Simulation summary

Compound; Symmetry; Case; Method; Result
monoclinic ZrS3(001)/rhombohedral RbSmSe2(10-14) interface; -; -; r2SCAN+rVV10; "work of interfacial separation 0.28 J m-2; shortest interfacial contact distance 3.37 Å; interfacial dipole 0.09 eV"
AlCuLa3; C2/m, No. 12; -; r²SCAN; K_0 40 GPa
delafossite CuLaO2; -; temperature: 300; r2SCAN+U; c-axis lattice thermal conductivity at 300 K from the Boltzmann transport equation with r2SCAN+U 22.32 W m⁻¹ K⁻¹
Rb4GeBr6; R-3c; -; r2SCAN+rVV10; "energy above the ground-state hull 0.0 meV/atom; cohesion energy 3.11 eV per atom; ρ 3.78 g cm⁻³"
NiHgKCl6; C2, No. 5; -; r2SCAN+U+rVV10; "valence band effective density of states N_v at 300 K 1.5e+20 cm⁻³; energy separation to the next valence band of the same spin 0.12 eV; energy separation between the spin-up and spin-down valence-band maxima 0.11 eV"
Mg3Ni2Ir3B; P-62m; -; r²SCAN; "real part of the dielectric constant at a wavelength of 633 nm -0.16; imaginary permittivity ε″ at 633 nm 21"
Ba6SeS3Br2; C2/m, No. 12; -; r2SCAN+rVV10; elastic tensor component C46 15.4 GPa
Ta6Nb; R-3; -; r²SCAN; E_f 0.0 eV per atom
beta-cristobalite silica; I-42d, No. 122; Ir(Si) center, 1/16 substitution; BLYP; "total magnetic moment per cell 2.999 Bohr magnetons; largest local spin magnetic moment μ_spin 1.780 Bohr magnetons"
CuRu9Fe2; P4/mmm, No. 123; -; PBEsol+SOC; "density of states N(E) averaged over approximately E_F ± 0.4 eV 1.165 states/eV per atom; largest local spin magnetic moment μ_spin 0.955 Bohr magnetons; largest absolute orbital contribution to an atom's magnetic moment 0.035 Bohr magnetons"
BiPb2LiTe4; P2/m, No. 10; -; r2SCAN+rVV10; "Pb 6s orbital occupancy per atom 1.9; occupied Pb 6s band center relative to the valence band maximum -7.76 eV; Pb 6p orbital occupancy per atom 1.8; Bi 6s orbital occupancy per atom 2.0; occupied Bi 6s band center relative to the valence band maximum -11.14 eV; Bi 6p orbital occupancy per atom 2.5"
C12H44Cl12In2N6O4; P-1, No. 2; -; r²SCAN; r2SCAN band gap without spin-orbit coupling 4.60 eV
KCsS; Pnma, No. 62; -; SCAN; atomic volume 35 Å3/atom
Cu2PdSrSi; Imm2, No. 44; -; r²SCAN; "magnitude of C_Q(Pd) 151 MHz; highest ν_NQR(Pd) 44.9 MHz; V_zz(Si) -0.42 ×10²¹ V/m²; Si quadrupolar asymmetry parameter η_Q 0.97"
LaAsTe; Pnma, No. 62; -; r2SCANh; "calculated smallest valence-to-conduction band separation at the same k-point 0.58 eV; ρ 6.56 g cm⁻³; formation energy with respect to competing phases -43 meV/atom"
Ba4SbP2; I-42d, No. 122; -; r2SCAN+rVV10; "plasma energy 1.36 eV; RMS Fermi velocity 1.55 ×10⁵ m/s; ρ·λ 49.3 ×10⁻¹⁶ Ω m²; minimum unscreened plasma frequency 1.35 eV; plasma frequency along the direction where it is highest 1.37 eV; best-axis ρλ 48.4 ×10⁻¹⁶ Ω m²"
Zn2IrMg3Y3; P-62m, No. 189; -; r²SCAN; "width of the hyperbolic region 0.00 eV; mean imaginary dielectric constant ε₂ due to interband transitions at wavelengths of 800 to 2500 nm 33"
CuIrSiS4; Imma; (011) surface, ending in half a plane of Ir over Cu, from the bulk band edges; HSE06; surface electron affinity 3.2 eV
Sc8Te; P-62m, No. 189; -; r²SCAN; "Im ε_inter at ħω = 0.5 eV 22; Im ε_inter at ħω = 0.75 eV 17; Im ε_inter at ħω = 1 eV 24; Im ε_inter at ħω = 1.25 eV 25; Im ε_inter at ħω = 1.5 eV 24; Im ε_inter at ħω = 2 eV 21"
Mo2NbHg2KTe2Se4; Cm, No. 8; -; HSE06; calculated smallest valence-to-conduction band separation at the same k-point 1.11 eV
Sr2AgAl; Fm-3m; -; PBEsol; "C44 25.84 GPa; intraband plasma frequency ω_p (isotropic average) 4.083 eV; ρ × λ (directional average) 15.83 10⁻¹⁶ Ω m²; Poisson's ratio (Voigt–Reuss–Hill average) 0.298; polycrystalline longitudinal sound velocity 3.454 km s⁻¹; speed of sound (shear waves, polycrystal) 1.854 km s⁻¹"
PtPd2Ni6Ca3; R-3m, No. 166; -; r2SCAN with spin–orbit coupling; net spin magnetization 0.18 T
monoclinic gallium(III) sulfide; -; uniaxial strain ε = -1% along [010]; r²SCAN; wavenumber of the lowest-lying optical phonon at the Brillouin zone centre (negative if imaginary) 73.30 cm⁻¹
ZnKCsI4; P2_1/m, No. 11; -; r2SCAN+rVV10; "V_zz(Cs) 3.08 ×10²¹ V/m²; Cs quadrupolar asymmetry parameter η_Q 0.65; magnitude of C_Q(Cs) 0.255 MHz; highest ν_NQR(Cs) 0.052 MHz; V_zz(K) -0.81 ×10²¹ V/m²; K quadrupolar asymmetry parameter η_Q 0.77"